Simulation summary

Calculations on CaAgTeF (space group P4/nmm) with r2SCAN meta-GGA yield an energy above hull of 38 meV/atom, a cohesive energy of 4.10 eV/atom, a density of 5.87 g/cm³ and a formation energy with spin-orbit coupling of -2.070 eV/atom. With r2SCAN+rVV10, we obtain for YbCl3 (space group P42/mnm) an energy of formation of -2.39 eV per atom. In the lab, YbCl3 (C2/m) shows a formation enthalpy of -937.2 kJ/mol (298 K). With r2SCAN+rVV10, we obtain for AsS5F (space group P1) a nearest neighbours (As–F) of 1.78 Å and a nearest neighbours (S–S) of 2.03 Å. With r2SCAN meta-GGA, we obtain for Ti₄C (space group R3̄m) an interband ε2 (3 eV) of 16 and an interband ε2 (5 eV) of 6.5.